Computed values

crystal, symmetry, theory, constant-volume heat capacity at 50 K [J/(mol K)], constant-volume heat capacity at 100 K [J/(mol K)], constant-volume heat capacity at 200 K [J/(mol K)], constant-volume heat capacity at 298 K [J/(mol K)], constant-volume heat capacity at 600 K [J/(mol K)], constant-volume heat capacity at 1000 K [J/(mol K)]
ZrSnSe4, "Imm2, no. 44", r2SCAN+rVV10, 58.8, 107.4, 136.2, 143.4, 148.2, 148.8
FeCo4Al5, "P4/mmm, no. 123", r²SCAN, 17, 86, 179, 213, 240, 246